- La<sub>3</sub>YSb<sub>4</sub>Te<sub>4</sub> (Pm): r²SCAN+rVV10 density 6.83 g/cm³, energy above competing phases 11 meV/atom, cohesive energy 4.63 eV/atom, states at Fermi level 0.06 per eV per atom
- KNaS (Pnma): GW (G0W0 from r²SCAN) calculated band gap 4.68 eV
- LaNb<sub>6</sub>Sn<sub>6</sub> (P6/mmm): r²SCAN resistivity times mean free path along worst axis 108 ×10⁻¹⁶ Ω m²
- SrLi<sub>2</sub> (P6/mmm): LDA lowest optical phonon at the zone centre (negative if imaginary) 119.0 cm⁻¹
- WO<sub>3</sub> (P6<sub>3</sub>/m): r²SCAN+U energy of formation -2.06 eV/atom; vs experiment: WO3 (P21/c): formation enthalpy -201.45 kcal/mol (298 K, yellow form)
- Ca5As3F (I4/mcm), electrons: r²SCAN with spin–orbit coupling Seebeck coefficient at 600 K (doping 1e+18 per cm³) -628 μV/K, Seebeck coefficient at 600 K (doping 1e+19 per cm³) -430 μV/K, Seebeck coefficient at 600 K (doping 1e+20 per cm³) -240 μV/K, Seebeck coefficient at 600 K (doping 1e+21 per cm³) -87 μV/K
- ScRh2Sn (P4/mmm): r²SCAN wavelength (dip in reflectance) 590 nm, reflectance (dip in reflectance) 46 %
- Cs2Li2TiO4 (P-1): HSE06 calculated least direct gap 5.70 eV, calculated band gap with spin-orbit coupling 5.58 eV
- TaRuPt<sub>2</sub> (P4/mmm): r²SCAN shear modulus 155 GPa, Young's modulus 396 GPa, Poisson ratio 0.28, density 18.5 g/cm³, hydrostatic bulk modulus 298 GPa, universal anisotropy index 0.32
- Ta<sub>2</sub>AuZn (P4/mmm): PET-OMat-S (machine-learned potential) volume 16.8 Å³/atom
- Sr<sub>3</sub>PdAs<sub>4</sub> (Immm): r²SCAN+rVV10 density of states within about 0.2 eV of the Fermi level 0.235 states/eV per atom
- CrSbTe (P213): r²SCAN rms displacement along one axis at 0 K (Cr) 0.043 Å, rms displacement along one axis at 0 K (Sb) 0.037 Å, rms displacement along one axis at 0 K (Te) 0.036 Å
- yttrium phosphide (100) on a neodymium monosulfide (100) substrate: r²SCAN+rVV10 work of separation 1.91 J/m², shortest distance across 2.85 Å, contact potential 1.66 eV
- K<sub>3</sub>Sr(CO<sub>3</sub>)(PO<sub>4</sub>) (P2<sub>1</sub>/m): r²SCAN mean Bader charge (K) 0.87 e, mean Bader charge (Sr) 1.67 e, mean Bader charge (C) 2.32 e, mean Bader charge (P) 3.85 e, mean Bader charge (O) -1.49 e
- Tl<sub>2</sub>Mn<sub>2</sub>SbSe<sub>6</sub> (C2/m): r²SCAN+rVV10 field gradient Vzz (Tl) -9.79 ×10²¹ V/m², field gradient's asymmetry (Tl) 0.27, field gradient Vzz (Mn) 0.38 ×10²¹ V/m², field gradient's asymmetry (Mn) 0.77, quadrupole coupling size (Mn) 3.01 MHz, highest NQR line (Mn) 0.827 MHz
- Mg<sub>3</sub>Au<sub>12</sub>Ga (P4/mmm): r²SCAN resistivity times mean free path along worst axis 12.2 ×10⁻¹⁶ Ω m²
- antiperovskite Ti3InC (Pm-3m), (110) surface, ending in 2 Ti over TiInC: r²SCAN work function 3.28 eV
- YMg<sub>2</sub>SnN (P4/mmm): r²SCAN colour CIELAB (L*) 73, colour CIELAB (a*) -1, colour CIELAB (b*) -2, colour CIELAB (C*) 2
- CrPt<sub>6</sub>Au (P4/mmm): r²SCAN nearest neighbours (Cr–Pt) 2.73 Å, nearest neighbours (Pt–Pt) 2.73 Å, nearest neighbours (Pt–Au) 2.78 Å
- Ag<sub>3</sub>CuSb<sub>3</sub>Se<sub>8</sub> (R-3m): HSE06 sizes of the largest moments within atomic spheres (Cu) 0.38 μB, sizes of the largest moments within atomic spheres (Se) 0.12 μB
- Mn3ZnC (Pm-3m), neutral Zn vacancy, Zn-rich: r²SCAN unrelaxed formation energy 2.87 eV, change of net moment 0.8 μB
- Fe<sub>4</sub>CoRhSi<sub>2</sub> (P-4m2): r²SCAN interband ε2 (0.5 eV) 33, interband ε2 (0.75 eV) 18, interband ε2 (1 eV) 14, interband ε2 (1.25 eV) 23, interband ε2 (1.5 eV) 28, interband ε2 (2 eV) 29
- MgSbO<sub>2</sub>F (P2<sub>1</sub>/m): LDA (remark: doubtful: it includes the strain energy of another functional's geometry) energy of formation -2.53 eV/atom
- ordered IrAsTe<sub>0.5</sub>Se<sub>0.5</sub> (P2<sub>1</sub>): HSE06 energy of formation -0.68 eV/atom